Computed values

Ag5Hg2In5(SO4)12 [P2/m] by a learned potential, harmonic, at constant volume, without any electrons' part, on a structure that the potential relaxed and DFT didn't → MLIP harmonic C_V(298 K) 1181 J/(mol K)
Hf4RhGa3 [Pmm2] by DFT-r2SCAN → energy above the hull (EAH) 51 meV/atom, cohesive energy (E_coh) 5.56 eV/atom, total density of states (TDOS) at E_F 0.52 per eV per atom, γ_band 9.76 mJ/(mol K²), volumetric mass density 11.57 g/cm3, formation energy with SOC -0.641 eV/atom
ScZrCoRh [F-43m] by DFT-r2SCAN → energy above the hull (EAH) 57 meV/atom, cohesive energy (E_coh) 5.61 eV/atom, total density of states (TDOS) at E_F 0.37 per eV per atom, γ_band 3.48 mJ/(mol K²), volumetric mass density 7.38 g/cm3
L11 PtPd [R-3m] by PBEsol+DMFT → Sommerfeld coefficient γ 7.978 mJ/(mol K²)
Ba2RhVO6 [Fm-3m] by DFT-r2SCAN → lowest optical phonon frequency at Γ (imaginary shown as negative) 134.3 cm⁻¹, average linear thermal expansion coefficient at 300 K 10.14 10⁻⁶/K, Grüneisen parameter at 300 K 2.023, isobaric heat capacity at 300 K 205.9 J/(mol K), S(298.15 K) 210.8 J/(mol K)
Cs2Am3O6 [C2/m] by DFT-r2SCAN → energy above the hull (EAH) 0.0 meV/atom, cohesive energy (E_coh) 4.99 eV/atom, total density of states (TDOS) at E_F 0.33 per eV per atom, γ_band 8.6 mJ/(mol K²), volumetric mass density 7.82 g/cm3, formation energy with SOC -2.769 eV/atom
MnIn4SnS8 [R3m] by DFT-r2SCAN → Cv (T = 50 K) 99 J/(mol K), Cv (T = 100 K) 210 J/(mol K), Cv (T = 200 K) 300 J/(mol K), Cv (T = 298 K) 325 J/(mol K), Cv (T = 600 K) 343 J/(mol K), Cv (T = 1000 K) 347 J/(mol K)
Co3Ga, (100) film, about 7 Å thick by PBEsol+DMFT → Sommerfeld coefficient γ 68.56 mJ/(mol K²)
Ca7Mg2N6 [C2/m] by DFT-r2SCAN → Cv (T = 50 K) 44 J/(mol K), Cv (T = 100 K) 132 J/(mol K), Cv (T = 200 K) 258 J/(mol K), Cv (T = 298 K) 312 J/(mol K), Cv (T = 600 K) 357 J/(mol K), Cv (T = 1000 K) 368 J/(mol K)
CaCo2Ge2 [I4/mmm] by PBEsol+DMFT → Sommerfeld coefficient γ 6.090 mJ/(mol K²)
VW4Cr3 [P4/mmm] by DFT-r2SCAN → energy above the hull (EAH) 132 meV/atom, cohesive energy (E_coh) 5.79 eV/atom, total density of states (TDOS) at E_F 0.54 per eV per atom, γ_band 10.24 mJ/(mol K²), volumetric mass density 14.12 g/cm3, formation energy with SOC 0.090 eV/atom
Mg2Ag3Ga4 [C2/m] by DFT-r2SCAN → energy above the hull (EAH) 68 meV/atom, cohesive energy (E_coh) 2.64 eV/atom, total density of states (TDOS) at E_F 0.27 per eV per atom, γ_band 5.76 mJ/(mol K²), volumetric mass density 6.89 g/cm3
La2PdGe2 [C2/m] by DFT-r2SCAN → energy above the hull (EAH) 5 meV/atom, cohesive energy (E_coh) 4.94 eV/atom, total density of states (TDOS) at E_F 0.39 per eV per atom, γ_band 4.60 mJ/(mol K²), volumetric mass density 7.09 g/cm3
ZrTi2AgN [P4/mmm] by PBEsol+DMFT → Sommerfeld coefficient γ 15.385 mJ/(mol K²)
ordered Sc0.6Al0.4N [I4/mmm] by DFT-PBEsol → lowest optical phonon frequency at Γ (imaginary shown as negative) 143.9 cm⁻¹, average linear thermal expansion coefficient at 300 K 10.94 10⁻⁶/K, Grüneisen parameter at 300 K 2.386, isobaric heat capacity at 300 K 38.18 J/(mol K), S(298.15 K) 32.36 J/(mol K)
CsCl-type RhIn by PBEsol+DMFT → Sommerfeld coefficient γ 4.508 mJ/(mol K²)